Simulation summary

* orthorhombic FeCoNi6 (space group Cmcm): SevenNet-0 (machine-learned potential) shear modulus (Hill average) 64.76 GPa, Young's modulus (Hill average) 175.7 GPa, highest zone-centre vibration of the computed cell 309.1 cm⁻¹, energy of mixing from CoNi3 and FeNi3 in the I4/mmm structure 4.532 meV/atom, Poisson's ratio (Hill average) 0.356, longitudinal speed of sound in a polycrystal 5.724 km/s
* trigonal Cs2CaMnBr6 (space group P-3m1): r²SCAN+U+rVV10 mean Bader basin volume (Cs) 40.0 Å³, mean Bader basin volume (Ca) 13.0 Å³, mean Bader basin volume (Mn) 12.2 Å³, mean Bader basin volume (Br) 39.2 Å³
* CsCuO2 (space group R-3): r²SCAN+U theoretical least direct gap 0.82 eV, theoretical band gap with spin-orbit coupling 0.82 eV
* InGaY4As6 (space group Cm): DFT-r2SCAN mean distance from the As site to its first shell of neighbours 2.808 Å
* a-Zn0.71Sn0.29O1.29: r²SCAN+rVV10 (remark: a learned potential made the glass) Cahill-Pohl minimum thermal conductivity at 300 K 0.97 W/(m K), Cahill-Pohl minimum thermal conductivity at high temperature 1.1 W/(m K), longitudinal speed of sound 5.24 km/s, transverse speed of sound 2.58 km/s
* orthorhombic Sr2ScAlS5 (space group Cmc2_1), 300 K: DFT-r2SCAN lattice thermal conductivity (a) 4.4 W/(m K), lattice thermal conductivity (b) 1.4 W/(m K), lattice thermal conductivity (c) 1.6 W/(m K)
* Hf4TiRu5 (space group P4/mmm): DFT-r2SCAN mean Bader basin volume (Hf) 12.7 Å³, mean Bader basin volume (Ti) 9.6 Å³, mean Bader basin volume (Ru) 20.7 Å³
* triclinic AuSbF6 (space group P-1): r²SCAN+rVV10 formation energy -1.98 eV per atom